First-principles data

According to r2SCAN, LaCo4Zn8 [I4/mmm] has a compression modulus of 105 GPa. As measured, BaS (Fm-3m) has a bulk modulus of 55.6 GPa. According to AFQMC, under hydrostatic pressure, rock-salt BaS [Fm-3m] (on the r2SCAN+rVV10 structure) (remark: in a supercell of 8 atoms, carried to the infinite crystal by the RPA) has a compression modulus of 46 GPa. According to r2SCAN, Sr3O2(AsO4) [Cmc21] has a compression modulus of 62 GPa. According to r2SCAN+U, Bi2CoMnO6 [R3] has a compression modulus of 121 GPa. According to MACE-MPA-0 (machine-learned potential), CoCu3Al4 [Cmmm] has a compression modulus of 137 GPa. At the r2SCAN level, cubic calcium nitride shows a compression modulus of 73 GPa. At the r2SCAN level, RuRh4Al5 [P4/mmm] shows a compression modulus of 216 GPa. At the r2SCAN level, AuSc3O6 [Pbca] shows a compression modulus of 158 GPa. According to r2SCAN, Mg2(SO3)(SO4) [P-1] has a compression modulus of 70 GPa. At the r2SCAN level, KBi(SO4)Cl2 [P212121] shows a compression modulus of 23 GPa. According to r2SCAN, Ni4ZnGa3 [P4/mmm] has a compression modulus of 175 GPa. At the r2SCAN+rVV10 level, Rb2Sr3Si4Te4O24 [R-3] shows a compression modulus of 105 GPa.